Simulation summary

r2SCAN with HSE06 band edges predicts that V on Pt's site in BaPt2S3 (P41212) (remark: further charges may be stable) has a (+2/+1) level relative to the valence band maximum of 0.27 eV, a (+2/+1) level's depth below the conduction band minimum of 1.81 eV, a (+1/0) level relative to the valence band maximum of 0.68 eV, a (+1/0) level's depth below the conduction band minimum of 1.39 eV, a (0/-1) level relative to the valence band maximum of 1.83 eV and a (0/-1) level's depth below the conduction band minimum of 0.24 eV.
r2SCAN+rVV10 with HSE06 band edges gives a F<sub>Se</sub> center in Hg<sub>3</sub>MgSe<sub>4</sub> (P-43m) a (+1/0) level relative to the valence band maximum of 0.76 eV and a (+1/0) level's depth below the conduction band minimum of 0.00 eV.